According to DFT (r2SCAN), PtSn$_{2}$Sr (#63) has a unit-cell volume of 421.1 Å³ and a number of atoms in the cell of 16.
At the HSE12s level, Ba2Pt2Pd2P3 (I-4m2) shows a conventional cell volume of 362.1 Å³ and a number of formula units Z of 2.
According to DFT (LDA), GeHf$_{2}$O$_{8}$Si (#12) has a unit cell volume of 247.0 Å³, a number of formula units Z of 2 and a volume per atom of 10.29 Å³.
At the DFT-PBEsol level, Ra2ZnBi2 (Ibam) shows a conventional cell volume of 779.8 Å³ and a number of formula units Z of 4.
According to DFT (r2SCAN), C14 Laves phase Tc$_{2}$Tm has a cell volume V of 213.8 Å³ and a number of formula units Z of 4.
According to r2SCAN+U+rVV10, KTl2TiBr6 (P-1) has a unit-cell volume of 332.0 Å³ and a number of atoms in the cell of 10.
At the r2SCAN+rVV10 level, Mg$_{2}$O$_{5}$Sc$_{2}$ (#63) shows a unit-cell volume of 371.5 Å³, a number of atoms in the cell of 36 and a volume per atom of 10.32 Å³.
According to HISS, Mn$_{4}$NiTa$_{5}$ (#123) has a conventional cell volume of 141.6 Å³ and a number of atoms in the cell of 10.
At the r2SCAN+rVV10 level, CuGaMg$_{2}$S$_{4}$ (#31) shows a cell volume (Z = 2) of 326.4 Å³.
According to DFT (r2SCAN), W3CoB (Cmcm) has a unit cell volume (20 atoms) of 262.8 Å³.
According to DFT-PBEsol, CuNiSn$_{2}$ (#164) has a cell volume V of 69.69 Å³ and a number of atoms in the cell of 4.
At the r2SCAN+SOC level, Pt$_{5}$Rh (#12) shows a cell volume (Z = 2) of 180.5 Å³ and a volume per atom of 15.04 Å³.